Simulation summary

Formula & Symmetry & Functional & Result \\
\hline
Na2ScH5 & P4/mmm, tetragonal & PET-OMAD-S (machine-learned potential) & cell volume V 125.7 Å³; number of formula units Z 1 \\
InGaMgS4 & R3m & SCAN+rVV10 & cell volume V (hexagonal axes, Z = 3) 447.9 Å³; volume per atom 21.33 Å³ \\
InGe$_{3}$ & I4/mmm, tetragonal & PET-MAD-S 1.6 (machine-learned potential) & cell volume V 165.1 Å³; number of atoms in the cell 8; volume per atom 20.63 Å³ \\
In$_{2}$Mg$_{6}$Ba & P4/mmm, tetragonal & PET-OMat-S (machine-learned potential) & cell volume V (Z = 1) 243.4 Å³ \\
AlGaAs$_{2}$ & P3m1, trigonal & DFT-PBE & cell volume V 94.56 Å³; number of formula units Z 1 \\
Au$_{3}$YGe & P4mm, tetragonal & DFT-r2SCAN & cell volume V 101.1 Å³; number of formula units Z 1; volume per atom 20.23 Å³ \\
Zn$_{2}$SrP$_{2}$ & P$\bar{3}$m1, trigonal & r²SCANh & cell volume V 102.4 Å³; number of atoms in the cell 5; volume per atom 20.48 Å³ \\
CuS & Pmmn & rVV10 & cell volume V (4 atoms) 71.34 Å³ \\
IrBa & P6$_{3}$/mmc, hexagonal & DFT-PBEsol & cell volume V 116.4 Å³; number of atoms in the cell 4 \\
Ni$_{2}$ZrP$_{2}$ & I4/mmm, tetragonal & r²SCAN+rVV10 & cell volume V 128.0 Å³; number of atoms in the cell 10; volume per atom 12.80 Å³ \\
Al$_{4}$P$_{3}$As & Cm, monoclinic & GFN1-xTB (tight binding) & cell volume V 342.9 Å³; number of formula units Z 2 \\
SnGeSi & C2/m, monoclinic & DFT-r2SCAN & cell volume V 305.5 Å³; number of formula units Z 4 \\
RhZrTe4 & P-3m1 & r²SCAN+rVV10 & cell volume V (78 atoms) 2133 Å³; volume per atom 27.34 Å³ \\
Pd$_{2}$Nb & I4/mmm, tetragonal & rMS-RPBEl & cell volume V 94.94 Å³; number of atoms in the cell 6 \\
PaMnCu$_{2}$O$_{6}$ & P1, triclinic & r²SCAN+U & cell volume V (Z = 1) 117.1 Å³; volume per atom 11.71 Å³ \\
HgMgS$_{2}$ & Pmn2$_{1}$, orthorhombic & DFT-r2SCAN & cell volume V 193.9 Å³; number of formula units Z 2 \\
BiInRb$_{2}$I$_{6}$ & Fm$\bar{3}$m, cubic & DFT-HSE06 & cell volume V (40 atoms) 1993 Å³; volume per atom 49.83 Å³ \\
Ni3Cd2In & P6/mmm & DFT-r2SCAN & cell volume V (6 atoms) 101.3 Å³; volume per atom 16.88 Å³ \\
CdZn$_{3}$Li$_{4}$P$_{4}$ & P$\bar{4}$3m, cubic & PET-OMAD-S+D3(BJ) (machine-learned potential) & cell volume V (12 atoms) 183.1 Å³; volume per atom 15.26 Å³ \\
L12 Pt$_{3}$Sc & Pm$\bar{3}$m, cubic & DFT-PBEsol & cell volume V (4 atoms) 61.71 Å³ \\
AuZrMg & P4/nmm, tetragonal & HISS & cell volume V (6 atoms) 121.7 Å³; volume per atom 20.28 Å³ \\
NiCoFePd & Pmmm, orthorhombic & SevenNet-0 (machine-learned potential) & cell volume V (4 atoms) 49.10 Å³ \\
NiFe$_{6}$Mn & Pmm2, orthorhombic & MEAM (force field) & cell volume V (Z = 1) 94.14 Å³ \\
SnAl$_{2}$O$_{5}$ & Pnma, orthorhombic & rigid-ion Morse (force field) & cell volume V (Z = 4) 363.4 Å³; volume per atom 11.35 Å³ \\
InBPSb & P3m1, trigonal & PBEsol+D3(BJ) & cell volume V 82.91 Å³; number of formula units Z 1 \\
NbSrNO$_{2}$ & I4cm, tetragonal & vdW-DF3-opt1 & cell volume V 262.7 Å³; number of formula units Z 4; volume per atom 13.13 Å³ \\
Zn$_{7}$Ti & Fm$\bar{3}$m, cubic & DFT-PBEsol & cell volume V (Z = 4) 463.0 Å³; volume per atom 14.47 Å³ \\
Pt$_{2}$MnSc & P4/mmm, tetragonal & MACE-MPA-0 (machine-learned potential) & cell volume V 63.93 Å³; number of atoms in the cell 4 \\
Ga4Nb3O14 & P-1 & DFT-r2SCAN & cell volume V (42 atoms) 462.0 Å³ \\
Hf$_{2}$La$_{2}$O$_{7}$ & C2/m, monoclinic & DFT-r2SCAN & cell volume V (22 atoms) 397.2 Å³ \\
GaSrSiH & P6$_{3}$mc, hexagonal & DFT-r2SCAN & cell volume V 151.7 Å³; number of atoms in the cell 8 \\
niggliite (SnPt) & - & optB86b-vdW & cell volume V 81.80 Å³; number of atoms in the cell 4 \\